Q: What does Boltzmann equation in PET-MAD, on a structure that the potential relaxed and DFT didn't give for TlAgTe (Pnma) (temperature: 300)?
A: The mean width of the phonons, as a share of their frequency, at 300 K by the Boltzmann equation in a learned potential is 23.20 %.

Task: estimate the Boltzmann equation in PET-MAD, on a structure that the potential relaxed and DFT didn't result for Mg2Zr4Pt4Sn5 (R3m) (temperature: 300).
Answer: mean width of the phonons, as a share of their frequency, at 300 K by the Boltzmann equation in a learned potential 1.56 %, share of the lattice thermal conductivity that is tunnelling between modes at 300 K by the Boltzmann equation in a learned potential 5.62 %, share of the heat-carrying phonons' scattering that is by four-phonon collisions at 300 K by the Boltzmann equation in a learned potential 7.0 % and free path beyond which half of the heat is carried at 300 K by the Boltzmann equation in a learned potential 36.5 nm